Calculated properties

- CsNiRhBr6 [P312]: DFT-HSE06 theoretical least direct gap 3.13 eV
- Zn3V2Si4O14 [C2/c]: r²SCAN+U electrons per atom (filled shells, O 2p) 5.2, band centre from the valence band top (filled shells, O 2p) -4.96 eV
- Li2YScSeS3 [Pm]: EV93 mean electronic relative permittivity 6.114, long-wavelength refractive index (mean over directions) 2.473
- MgScGaCl6 [P-31c]: r²SCAN+rVV10 field gradient Vzz (Mg) 0.00 ×10²¹ V/m², field gradient Vzz (Sc) 0.111 ×10²¹ V/m², field gradient's asymmetry (Sc) 0.00, quadrupole coupling size (Sc) 0.593 MHz, highest NQR line (Sc) 0.127 MHz, field gradient Vzz (Ga) -0.46 ×10²¹ V/m²
- AgPdRhF6 [P42nm]: DFT-r2SCAN electrons per atom (filled shells, Ag 4d) 9.8, band centre from the valence band top (filled shells, Ag 4d) -1.08 eV, electrons per atom (filled shells, Pd 4d) 8.3, band centre from the valence band top (filled shells, Pd 4d) -2.52 eV, electrons per atom (filled shells, Rh 4d) 7.1, band centre from the valence band top (filled shells, Rh 4d) -2.16 eV
- TiCoAs [Pnma]: r²SCAN + spin-orbit coupling (remark: The undoped crystal's own electrons and holes change the coefficient by 10 μV/K or more up to 10²¹ per cm³ at 300 K, up to 10²¹ at 600 K and up to 10²¹ at 900 K, and the second set's often at heavier doping and lower temperature too. Those values, of which some even have their sign reversed, hang on the overlap, and on giving electrons and holes the same relaxation time. r2SCAN can close a real gap. HSE06 gives these bands no gap) undoped Seebeck coefficient (a, 300 K) 39 μV/K, undoped Seebeck coefficient (a, 600 K) 29 μV/K, undoped Seebeck coefficient (a, 900 K) 17 μV/K, undoped Seebeck coefficient (b, 300 K) -2 μV/K, undoped Seebeck coefficient (b, 600 K) -13 μV/K, undoped Seebeck coefficient (b, 900 K) -9 μV/K
- chalcopyrite cadmium tin phosphide, +2.25% shear strain between [001] and [100]: MACE-MPA-0 (machine-learned potential) lowest optical phonon at the zone centre (negative if imaginary) 52.24 cm⁻¹
- La2IrO5 [I4/m]: DFT-r2SCAN elastic constant (C11) 261 GPa, elastic constant (C12) 106 GPa, elastic constant (C13) 85.4 GPa, elastic constant (C33) 174 GPa, elastic constant (C44) 52.1 GPa, elastic constant (C66) 68.4 GPa
- Al2SeSBr2 [Pm]: CAM-B3LYP theoretical band gap 6.58 eV
- Bi3Mn2O7 [P21]: DFT-HSE06 theoretical least direct gap 2.72 eV, theoretical band gap with spin-orbit coupling 2.33 eV
- CsCuWTe4 [I-4]: r²SCAN+rVV10 volume 34.2 Å³ per atom
- SiB3(110) (Imma)/InGaP2(100) (P-4m2) [zincblende (110)]: r²SCAN+rVV10 work of separation 2.07 J/m², shortest distance across 1.94 Å, interface dipole -0.84 eV